{"compound": "orthorhombic Sr₄P₂O", "space_group": "Cmce, orthorhombic", "method": "r2SCAN+rVV10", "band gap pressure coefficient [meV/GPa]": -44.4, "calculated dE_g/d ln V [eV]": 2.38, "calculated hydrostatic deformation potential of the lowest direct gap (dE/d ln V) [eV]": 2.23, "incompressibility K [GPa]": 53.6}
{"compound": "orthorhombic ordered Sn₀.₅Ge₀.₅S", "space_group": "Pmc2₁, orthorhombic", "method": "r2SCAN+rVV10", "band gap pressure coefficient [meV/GPa]": -82.3, "calculated dE_g/d ln V [eV]": 2.49, "calculated hydrostatic deformation potential of the lowest direct gap (dE/d ln V) [eV]": 4.45, "incompressibility K [GPa]": 30.2}